Calculations on ordered Hg0.25Zn0.75S (P3m1) with PET-OMat-S (machine-learned potential) yield a unit-cell volume of 348.1 Å³ and a number of atoms in the cell of 16.